We ran r²SCAN on PrNi9In2 in #127 (remark: 4f moments left out) and found that its magnetic moment per formula unit is 0.00 μB.
We ran mTASK on Hf2CrRh in #123 and found that its magnetic moment per formula unit is 1.05 μB.
We ran r2SCAN+rVV10 on MgPdAl6V8O32 in #146 and found that its magnetic moment per formula unit is 0.00 μB.
When VMn5Co6 in #65 is calculated with r²SCAN, the magnetic moment per formula unit is 22.19 μB.
We ran r²SCAN on Na4ScO2F3 in #12 and found that its magnetic moment per formula unit is 0.00 μB.
When KLiMnCl6 in #149 is calculated with HSE12s (remark: another spin order may be lower), the magnetic moment per formula unit is 3.00 μB.
When Sr3(BO3)P in #194 is calculated with r²SCAN, the magnetic moment per formula unit is 0.00 μB.
We ran r²SCAN on La2FePtO6 in #12 and found that its magnetic moment per formula unit is 4.0 μB.
When RbAuBr2 in Pnma is calculated with r2SCAN+rVV10, the magnetic moment per formula unit is 0.00 μB.
When Nb6CN2 in #149 is calculated with r2SCAN+rVV10, the magnetic moment per formula unit is 0.00 μB.
When SrCaBe4As4 in #164 is calculated with r2SCAN+rVV10, the magnetic moment per formula unit is 0.00 μB.
When LiIrSi2O6 in #15 is calculated with r²SCAN, the magnetic moment per formula unit is 0.00 μB.
When TiVNb2S8 in #164 is calculated with LDA (remark: another spin order may be lower), the magnetic moment per formula unit is 0.75 μB.
We ran GGA-PBE on Ba3RhMn2O9 in R3m (remark: another spin order may be lower) and found that its magnetic moment per formula unit is 0.98 μB.
We ran r2SCAN+U on LiNiCr(PO4)2 in #51 and found that its magnetic moment per formula unit is 0.00 μB.
We ran r2SCAN+rVV10 on Ba(OH)2 in #14 and found that its magnetic moment per formula unit is 0.00 μB.
When La3CuO6 in #10 is calculated with r2SCAN+U, the magnetic moment per formula unit is 0.00 μB.
When CaLaSn in #194 is calculated with r²SCAN, the magnetic moment per formula unit is 0.00 μB.
When Mn8V3FeAl4 in #221 is calculated with vdW-DF-cx (remark: doubtful; another spin order may be lower), the magnetic moment per formula unit is 8.98 μB.
We ran r2SCAN+rVV10 on Rb2SiO3 in #63 and found that its magnetic moment per formula unit is 0.00 μB.
When KSnBr3 in #62 is calculated with HSEsol, the magnetic moment per formula unit is 0.00 μB.
We ran HSE03 on MnFe3Co2Pd4 in #25 (remark: another spin order may be lower) and found that its magnetic moment per formula unit is 19.4 μB.
When UB4 in P4/mbm is calculated with r2SCAN+rVV10, the magnetic moment per formula unit is 0.00 μB.
When Ti3Cu5ZnIn in R3m is calculated with r²SCAN (remark: the magnetic order is undecided), the magnetic moment per formula unit is 0.00 μB.